Simulation summary

- NaCr(CO3)(SO4) (space group P21): r²SCAN+U absolute value of eQV_zz/h at the chromium nucleus 9.97 MHz, highest zero-field quadrupole resonance frequency of the Cr nuclei 5.19 MHz, Vzz at the C nucleus 2.71 ×10²¹ V/m², asymmetry parameter of the electric field gradient at C 0.59, Vzz at the S nucleus 0.94 ×10²¹ V/m², asymmetry parameter of the electric field gradient at S 0.09
- In₂Ni₉Nb (space group P4/mmm): DFT (r2SCAN) Vzz at the Nb nucleus 1.75 ×10²¹ V/m², asymmetry parameter of the electric field gradient at Nb 0.00, absolute value of eQV_zz/h at the niobium nucleus 13.6 MHz, highest zero-field quadrupole resonance frequency of the Nb nuclei 2.26 MHz, Vzz at the In nucleus 0.46 ×10²¹ V/m², asymmetry parameter of the electric field gradient at In 0.00
- Rb2ReI2Cl4 (space group C2/m): r²SCAN+rVV10 shifted to the HSE06 gap n at 589 nm along the indicatrix axis 9° from the crystallographic c axis 1.99, refractive index n along [010] at λ = 589 nm 1.99, refractive index at 589 nm for light polarized almost perpendicular to the bc plane 2.24
- Ga-doped ScSi(010)/Si(001) interface (Ga on Si site), 1.69×10¹⁴ per cm²: hybrid DFT (HSE06) (remark: the reference site may not be converged; a lone dopant may differ; an idealized interface; the same calculation in r2SCAN failed its lab check) E_seg (from bulk Si) -1.33 eV, interfacial segregation energy relative to bulk ScSi -0.81 eV, relative solute energy in bulk ScSi (solute in bulk Si taken as zero) -0.52 eV
- Ag₃PtLa₄ (space group P4/mmm): DFT (r2SCAN) spectral reflectance R(λ) at 450 nm 45 %, spectral reflectance R(λ) at 550 nm 54 %, spectral reflectance R(λ) at 633 nm 46 %, spectral reflectance R(λ) at 650 nm 47 %
- Ti2NbIn (space group P4/mmm): DFT (r2SCAN) Vzz at the Ti nucleus 0.54 ×10²¹ V/m², asymmetry parameter of the electric field gradient at Ti 0.00, absolute value of eQV_zz/h at the titanium nucleus 3.20 MHz, highest zero-field quadrupole resonance frequency of the Ti nuclei 0.686 MHz, Vzz at the Nb nucleus 9.48 ×10²¹ V/m², asymmetry parameter of the electric field gradient at Nb 0.00
- Zn₂OS (space group I-42d), O_S defect, in the growth that favours it most: r²SCAN with HSE06 band edges formation energy (charge 0, Fermi level at VBM) 0.20 eV
- TaOCl₂ (space group C2/m): r²SCAN+rVV10 atomic volume 19.9 Å^3/atom
- MoSi2-type FeAl2 (space group I4/mmm): DFT (r2SCAN) atomic volume 12.7 Å^3/atom
- TlMn₃B₄O₁₂ (space group C2): r²SCAN+U convex hull distance ΔE_hull 54 meV per atom, density 5.01 g cm⁻³, formation energy per atom including spin-orbit coupling -2.173 eV atom⁻¹
- Ta₄Li₂O₁₁ (space group R-3c), n-type conduction: r²SCAN + spin-orbit coupling Seebeck coefficient α for a doping density of 1e+18/cm³ at 900 K -743 μV K⁻¹, Seebeck coefficient α for a doping density of 1e+19/cm³ at 900 K -544 μV K⁻¹, Seebeck coefficient α for a doping density of 1e+20/cm³ at 900 K -346 μV K⁻¹, Seebeck coefficient α for a doping density of 1e+21/cm³ at 900 K -147 μV K⁻¹
- ZrHfO₄ (space group I4₁md), p-type carriers: HSE06 + spin-orbit coupling max. power factor/τ (T = 300 K) 5.7 ×10¹⁰ W/(m K² s), max. power factor/τ (T = 600 K) 16 ×10¹⁰ W/(m K² s), max. power factor/τ (T = 900 K) 30 ×10¹⁰ W/(m K² s)
- Er5Au2Bi (space group I4/mcm): DFT (r2SCAN) K0 70 GPa
- Ba3SiS5 (space group I4/mcm): r²SCAN+rVV10 second-order elastic constant C11 69.2 GPa, second-order elastic constant C12 26.1 GPa, second-order elastic constant C13 37.3 GPa, second-order elastic constant C33 79.4 GPa, second-order elastic constant C44 38.3 GPa, second-order elastic constant C66 27.6 GPa
- Ga7AlP8 (space group F-43m), Al 2p3/2 core level: hybrid DFT (HSE06) EB measured from E_VBM 72.54 eV
- C10H16N10S2Zn (space group C2/c): r²SCAN+rVV10 absolute value of eQV_zz/h at the sulfur nucleus 33.9 MHz, highest zero-field quadrupole resonance frequency of the S nuclei 16.9 MHz
- Sn₂SeS (space group Pmn2₁): r²SCAN and r²SCAN+rVV10 (remark: signs depend on the cell's orientation) linear electrooptic coefficient r33 (ionic term) -3.93 pm/V, linear electrooptic coefficient r51 (ionic term) -2.83 pm/V, linear electrooptic coefficient r13 (ionic term) -2.60 pm/V, linear electrooptic coefficient r23 (ionic term) 0.68 pm/V, linear electrooptic coefficient r42 (ionic term) -0.85 pm/V
- CoCuGe (space group P4/nmm): DFT (r2SCAN) atomic volume 12.8 Å^3/atom
- AlAgS₂ (space group P3m1): DFT (r2SCAN) second-order elastic constant C11 136 GPa, second-order elastic constant C12 54.0 GPa, second-order elastic constant C13 50.3 GPa, second-order elastic constant C33 189 GPa, second-order elastic constant C44 21.0 GPa, second-order elastic constant C14 -1.8 GPa
- BaSrPdGa (space group R3m): r²SCAN+rVV10 4p orbital population per Ga atom (occupied states) 2.7, occupied Ga 4p band centre relative to EF -1.86 eV
- Ga₂MgCa₄ (space group R-3m): DFT (r2SCAN) atomic volume 28.7 Å^3/atom
- NiCe₂B₁₀ (space group Pbam): DFT (r2SCAN) mean imaginary part of the interband dielectric function from 800 to 2500 nm 27
- Al₉NiBa (space group P6₃/mmc): DFT (r2SCAN) density of states at the Fermi energy 0.32 per eV per atom
- ThTm₃Rb₃Te₈ (space group R-3m): r²SCAN+rVV10 n-type DOS effective mass 0.74 m₀, conduction-band effective DOS at 300 K 1.6e+19 cm⁻³, energy separation to the next conduction band 0.03 eV, hole effective mass mp* 0.65 m₀, mh* (DOS) 1.5 m₀, hole effective density of states (Nv) at 300 K 4.7e+19 cm⁻³
- Sr4GaSi3 (space group Pmm2): DFT (r2SCAN) Si–Si nearest-neighbor distance 2.51 Å, shortest Ga–Si distance 2.55 Å, shortest Sr–Si distance 3.28 Å, shortest Sr–Ga distance 3.29 Å
- Co₂CaC₂ (space group I4/mmm): DFT (r2SCAN) Vzz at the Ca nucleus -2.33 ×10²¹ V/m², asymmetry parameter of the electric field gradient at Ca 0.00, absolute value of eQV_zz/h at the calcium nucleus 2.30 MHz, highest zero-field quadrupole resonance frequency of the Ca nuclei 0.493 MHz, Vzz at the Co nucleus -0.81 ×10²¹ V/m², asymmetry parameter of the electric field gradient at Co 0.00
- NbCs₂Se₂S (space group C2/m): r²SCAN+rVV10 splitting of the top two valence bands 1.27 eV
- ScInB₂O₆ (space group R-3): DFT (r2SCAN) root-mean-square displacement of Sc along one axis at 0 K 0.040 Å, root-mean-square displacement of In along one axis at 0 K 0.033 Å, root-mean-square displacement of B along one axis at 0 K 0.051 Å, root-mean-square displacement of O along one axis at 0 K 0.054 Å
- ThCu₂Rb₂Te₄ (space group C2/m): r²SCAN+rVV10 4p orbital population per Rb atom (occupied states) 6.0, rubidium 4p band centre (filled states only, valence band top at zero) -11.95 eV, 3d orbital population per Cu atom (occupied states) 9.8, copper 3d band centre (filled states only, valence band top at zero) -2.15 eV, 6d orbital population per Th atom (occupied states) 2.5, 5f orbital population per Th atom (occupied states) 0.6
- Hg2SnSe4 (space group I-4), holes: r²SCAN + spin-orbit coupling (remark: The undoped crystal's own electrons and holes change the coefficient by 10 μV/K or more up to 10¹⁸ per cm³ at 600 K and up to 10¹⁹ at 900 K, and the second set's often at heavier doping and lower temperature too. Those values, of which some even have their sign reversed, hang on the gap, and on giving electrons and holes the same relaxation time. r2SCAN usually makes a gap too narrow. HSE06 gives these bands a gap of 0.91 eV) Seebeck coefficient α for a doping density of 1e+18/cm³ at 600 K 532 μV K⁻¹, Seebeck coefficient α for a doping density of 1e+19/cm³ at 600 K 405 μV K⁻¹, Seebeck coefficient α for a doping density of 1e+20/cm³ at 600 K 230 μV K⁻¹, Seebeck coefficient α for a doping density of 1e+21/cm³ at 600 K 105 μV K⁻¹
- Pt₂Tl₂O₇ pyrochlore, In_Tl defect, 1 in 8: DFT-PBEsol theoretical largest energy gap near the Fermi level 0.884 eV, theoretical highest occupied to lowest unoccupied eigenvalue gap 0.884 eV
- Pu₂BiBa₃O₉ (space group P-3m1): r²SCAN shifted to the HSE06 gap theoretical optical absorption onset relative to Eg 0.42 eV, photon energy hν at the 10 per micron onset of direct absorption 2.96 eV, α at 589 nm (direct transitions only) 0.00 per μm, ideal solar cell efficiency for a 0.5 μm thick absorber with direct absorption only 11.1 %